Computed values

Cu₅Pd intermetallic in P4/mmm; r2SCAN; density ρ 9.725 g/cm^3; average nearest-neighbor distance 2.508 Å; a-axis length 2.688 Å; unit-cell parameter c 10.02 Å; mean bond length between the Cu site and its 12 nearest neighbours 2.572 Å
CaGe in Cmcm, +3% biaxial strain in the (001) plane; PBEsol+D3 (remark: doubtful); mean magnitude of the group velocity on the Fermi surface 3.761 10⁵ m/s
II-Ni₄Nb₂O₉; r2SCAN+U; bulk modulus 180 GPa
Ce₂BiSbSe₂ in P4̄m2; r2SCAN+rVV10; calculated E_g (with SOC) 0.00 eV
V₂O₂IBr in Pmm2; r2SCAN+U+rVV10; in-plane electron effective mass 2.2 m_e; electron effective mass for density of states calculations 4.7 m_e; electron effective density of states (Nc) at 300 K 2.6e+20 per cm³; separation between the lowest conduction band and the next one of the same spin 0.11 eV; effective hole mass 0.77 m_e; hole effective mass parallel to the layers 0.51 m_e
Ba₂CaSeO₆ in Fm3̄m, free carriers (electrons); HSE06 + SOC; maximum PF/τ at 300 K with a Seebeck coefficient of at least 100 μV/K in magnitude 2.9 ×10¹⁰ W/(m K² s); maximum PF/τ at 600 K with a Seebeck coefficient of at least 100 μV/K in magnitude 7.8 ×10¹⁰ W/(m K² s); maximum PF/τ at 900 K with a Seebeck coefficient of at least 100 μV/K in magnitude 22 ×10¹⁰ W/(m K² s)
Sc₂Fe₅SiB₂ in Pbam; r2SCAN; main component V_zz of the EFG tensor at Sc -2.29 ×10²¹ V/m²; asymmetry parameter of the electric field gradient at Sc 0.37; modulus of the scandium nuclear quadrupole coupling e²Qq/h 12.2 MHz; max. NQR freq. (Sc) 2.58 MHz; main component V_zz of the EFG tensor at Si 2.20 ×10²¹ V/m²; asymmetry parameter of the electric field gradient at Si 0.28
NiFeGaO₄ (nickel iron gallium oxide) in Imma, evaluated at temperature T = 600 K; r2SCAN+U; cubic anharmonic force as a percentage of the harmonic force at classical thermal displacements 23; percent 4-phonon contribution to τ⁻¹ of heat-carrying phonons 7; percent of lattice heat conduction due to interband phonon tunneling 6
MgCoGe2O6 in P-1, at 300 K; r2SCAN+U; cubic anharmonic force as a percentage of the harmonic force at classical thermal displacements 15; percent 4-phonon contribution to τ⁻¹ of heat-carrying phonons 4; percent of lattice heat conduction due to interband phonon tunneling 4
Rb₄PdP₂S₈ in P1̄; r2SCAN+rVV10; splitting of the top two valence bands 0.03 eV
YCo₄Zn intermetallic in F4̄3m; r2SCAN; magnetic moment at the Y site -0.25 μB; magnetic moment at the Co site 1.76 μB; magnetic moment at the Zn site -0.07 μB
Ni₂Ga₃Ge (nickel gallium germanide) in Pnma; r2SCAN; V/N 14.8 Å³ per atom
NbS₂Br₂ in C2/m, isolated sheet, 1 monolayer; r2SCAN+D3(BJ); cleavage energy E_cl 0.25 J m-2
Ti₂GaN(0001) grown on BaSrTi₂O₆(100) [perovskite (110)]; r2SCAN+rVV10 (remark: this method failed a lab check: work of separation); work of separation per unit area 2.66 J m-2
Cs2HfF6 in P-3m1; r2SCAN; main component V_zz of the EFG tensor at Cs -0.83 ×10²¹ V/m²; asymmetry parameter of the electric field gradient at Cs 0.00; modulus of the cesium nuclear quadrupole coupling e²Qq/h 0.069 MHz; max. NQR freq. (Cs) 0.015 MHz; main component V_zz of the EFG tensor at Hf 9.44 ×10²¹ V/m²; asymmetry parameter of the electric field gradient at Hf 0.00
MoPt₄ intermetallic in I4/m, biaxial ε_∥ = +1%, (001) plane; PET-OMat-S (machine-learned potential); E(ε) − E(0) 2.833 meV atom⁻¹; direction-averaged in-plane stress σ_ip (positive for tension) 2.873 GPa
Ga2TeSe in Pm; LDA; V/N 26.6 Å³ per atom
ZrPtSSe₃ in P3m1; LDA; heat of formation -0.96 eV/atom
beta-SrCN₂; PET-OMAD-S (machine-learned potential); lowest Γ-point phonon frequency excluding acoustic modes (imaginary reported as negative) 204.3 cm^-1
RbNaNpCl6 in P-31c; r2SCAN+rVV10; energy above the convex hull 21 meV atom⁻¹; crystal binding energy relative to isolated atoms 3.88 eV/atom; density ρ 3.16 g/cm^3; DFT+SOC formation energy -2.240 eV/atom
AlSb0.636P0.364 in F-43m, random alloy; HSE06; calculated E_gap 1.66 eV
Pt₁₀InPb intermetallic in Pmmm; r2SCAN; electronic DOS in a window of about ±0.4 eV centered on the Fermi energy 0.801 states/eV per atom; arithmetic mean of the Voigt and Reuss shear moduli 46.01 GPa; Young's modulus E in the Hill approximation 129.1 GPa; Hill-averaged Poisson ratio 0.403; longitudinal wave speed c_L in a polycrystal 3.812 km s⁻¹; transverse acoustic velocity v_T in polycrystalline form 1.540 km s⁻¹
SrS₃ (strontium sulfide) in P4̄2₁m; r2SCAN; magnetic moment 0.00 Bohr magnetons per atom
SmFe₂Al intermetallic in Pmma, (001) slab; RPBE; E_ad of N using RPBE -1.13 eV